Q: What does SevenNet-0+D3(BJ) (machine-learned potential) give for ordered WSe1.75Te0.25 [P3m1, trigonal]?
A: The unit cell volume is 249.0 Å³, the number of atoms in the cell is 12 and the volume per atom is 20.75 Å³.

Q: What does HSE06 hybrid DFT give for TaCo4Al3 [P4/mmm, tetragonal]?
A: The volume of the conventional unit cell is 93.97 Å³ and the number of atoms in the cell is 8.

Q: What does DFT (PBE) give for HoMnIn4 [Pmma, orthorhombic]?
A: The cell volume V is 277.3 Å³ and the number of formula units Z is 2.

Task: estimate the SevenNet-0 (machine-learned potential) result for Rh2AgCu3 [P4/mmm, tetragonal].
Answer: conventional cell volume 83.09 Å³ and number of formula units Z 1